DFT-r2SCAN gives YCo₂SiC [Cmcm] an electric field gradient (EFG) V_zz at yttrium nuclei of -3.19 ×10²¹ V/m², an EFG asymmetry parameter η at the Y site of 0.66, an electric field gradient (EFG) V_zz at cobalt nuclei of 4.54 ×10²¹ V/m², an EFG asymmetry parameter η at the Co site of 0.26, a Co quadrupolar coupling magnitude of 46.1 MHz and a highest ν_NQR(Co) of 9.82 MHz.

DFT-r2SCAN predicts that Ba₂PtCuZn₆ [R3̄m] has an electric field gradient (EFG) V_zz at barium nuclei of -8.73 ×10²¹ V/m², an EFG asymmetry parameter η at the Ba site of 0.00, a Ba quadrupolar coupling magnitude of 49.8 MHz, a highest ν_NQR(Ba) of 24.9 MHz, an electric field gradient (EFG) V_zz at copper nuclei of 0.64 ×10²¹ V/m² and an EFG asymmetry parameter η at the Cu site of 0.00.

DFT-r2SCAN gives V4SiTe4S4 [F-43m] an electric field gradient (EFG) V_zz at vanadium nuclei of -2.39 ×10²¹ V/m², an EFG asymmetry parameter η at the V site of 0.27, a V quadrupolar coupling magnitude of 3.00 MHz, a highest ν_NQR(V) of 0.638 MHz, an electric field gradient (EFG) V_zz at silicon nuclei of 0.058 ×10²¹ V/m² and an EFG asymmetry parameter η at the Si site of 0.00.

DFT-r2SCAN gives Ce₃WN₆ [Cmc2₁] an electric field gradient (EFG) V_zz at tungsten nuclei of -34.8 ×10²¹ V/m² and an EFG asymmetry parameter η at the W site of 0.21.

DFT-r2SCAN predicts that SrAgGa₆ [P4/mmm] has an electric field gradient (EFG) V_zz at strontium nuclei of 0.52 ×10²¹ V/m², an EFG asymmetry parameter η at the Sr site of 0.00, a Sr quadrupolar coupling magnitude of 3.86 MHz, a highest ν_NQR(Sr) of 0.644 MHz, an electric field gradient (EFG) V_zz at silver nuclei of 3.27 ×10²¹ V/m² and an EFG asymmetry parameter η at the Ag site of 0.00.

DFT-r2SCAN predicts that La₂RhIrGa [P4/nmm] has an electric field gradient (EFG) V_zz at rhodium nuclei of 5.80 ×10²¹ V/m², an EFG asymmetry parameter η at the Rh site of 0.00 and an electric field gradient (EFG) V_zz at gallium nuclei of -0.02 ×10²¹ V/m².

DFT-r2SCAN predicts that BaMg₂N₂ [P3̄m1] has an electric field gradient (EFG) V_zz at barium nuclei of -21.8 ×10²¹ V/m², an EFG asymmetry parameter η at the Ba site of 0.00, a Ba quadrupolar coupling magnitude of 124 MHz, a highest ν_NQR(Ba) of 62.2 MHz, an electric field gradient (EFG) V_zz at magnesium nuclei of 0.67 ×10²¹ V/m² and an EFG asymmetry parameter η at the Mg site of 0.00.

DFT-r2SCAN predicts that BaGa [Pnma] has an electric field gradient (EFG) V_zz at barium nuclei of -6.17 ×10²¹ V/m², an EFG asymmetry parameter η at the Ba site of 0.88, a Ba quadrupolar coupling magnitude of 35.2 MHz, a highest ν_NQR(Ba) of 19.8 MHz, an electric field gradient (EFG) V_zz at gallium nuclei of 8.32 ×10²¹ V/m² and an EFG asymmetry parameter η at the Ga site of 0.05.